Simulation summary

DFT-PBE predicts that Ag2PdH2 [I4/mmm] (remark: doubtful: it relaxed to a cell whose proportions differ from the given one's by over 8%) has a volume of the unit cell (10 atoms) of 117.7 Å³ and a volume per atom of 11.77 Å³.
DFT-r2SCAN predicts that B2 YbIn has a volume of the unit cell of 53.63 Å³ and a number of atoms in the cell of 2.
DFT-r2SCAN predicts that BeAl2Te4 [I-4] has a volume of the unit cell of 408.9 Å³ and a number of formula units Z of 2.
MACE-MPA-0+D3(BJ) (machine-learned potential) gives BiSbOSe2 [Cmc21] a volume of the unit cell (Z = 4) of 470.2 Å³ and a volume per atom of 23.51 Å³.
r²SCAN+rVV10 gives Th2FeNiSb2 [I-42d] a volume of the unit cell (24 atoms) of 548.4 Å³ and a volume per atom of 22.85 Å³.
DFT (LDA) predicts that NbSnS4 [P-6m2] has a volume of the unit cell (Z = 1) of 115.2 Å³.
DFT-PBE gives Mg4Nd6Co12Pd [Im-3m] a volume of the unit cell (Z = 2) of 817.9 Å³ and a volume per atom of 17.78 Å³.
DFT-r2SCAN predicts that Rb2Pb(SeO3)2 [R-3m] has a volume of the unit cell (hexagonal axes, 33 atoms) of 627.7 Å³ and a volume per atom of 19.02 Å³.
PBE+D3 gives ordered InGa0.5Al0.5O3 [P-6m2] a volume of the unit cell (10 atoms) of 115.9 Å³.
rSCAN gives TaAgCu2 [P4/mmm] a volume of the unit cell of 58.51 Å³, a number of atoms in the cell of 4 and a volume per atom of 14.63 Å³.
PET-OMat (a learned potential that was trained on PBE), at its own relaxed structure and not DFT's predicts that TbB2 [P6/mmm] has a volume of the unit cell (3 atoms) of 36.87 Å³.
OFR2 predicts that TaMo4 [R-3m] has a volume of the unit cell (hexagonal axes) of 237.6 Å³ and a number of formula units Z of 3.
DFT-HSE06 predicts that CsScCdI6 [P312] has a volume of the unit cell of 442.5 Å³, a number of formula units Z of 1 and a volume per atom of 49.17 Å³.
DFT-r2SCAN gives Zr4WC5 [C2/m] a volume of the unit cell of 247.4 Å³, a number of formula units Z of 2 and a volume per atom of 12.37 Å³.
DFT-r2SCAN gives rock-salt BaO [Fm-3m] a volume of the unit cell (8 atoms) of 170.5 Å³.
DFT-r2SCAN gives LaPd2Si2 [I4/mmm] a volume of the unit cell of 183.6 Å³ and a number of atoms in the cell of 10.
DFT-r2SCAN gives B2 cadmium(II) telluride a volume of the unit cell (2 atoms) of 53.70 Å³ and a volume per atom of 26.85 Å³.
DFT-r2SCAN gives Th3GeO4 [R-3m] a volume of the unit cell (hexagonal axes) of 430.1 Å³, a number of formula units Z of 3 and a volume per atom of 17.92 Å³.
PET-OMat-S (machine-learned potential) gives MnHgSSe [P3m1] a volume of the unit cell of 105.5 Å³, a number of atoms in the cell of 4 and a volume per atom of 26.37 Å³.
PET-MAD-S 1.6 (machine-learned potential) gives AuCu3InBi [P-6m2] a volume of the unit cell (6 atoms) of 108.9 Å³ and a volume per atom of 18.15 Å³.
DFT-r2SCAN predicts that ordered Zr0.75Ti0.25TaSi [I4mm] has a volume of the unit cell of 426.3 Å³ and a number of atoms in the cell of 24.
HISS predicts that RhTi4Al5 [P4/mmm] has a volume of the unit cell of 154.5 Å³ and a number of formula units Z of 1.
DFT-r2SCAN predicts that Ni48Ag13Ge18 [P-3] has a volume of the unit cell of 970.9 Å³, a number of atoms in the cell of 79 and a volume per atom of 12.29 Å³.
r²SCAN+rVV10 gives W3Se6S4 [C2] a volume of the unit cell of 1810 Å³ and a number of atoms in the cell of 78.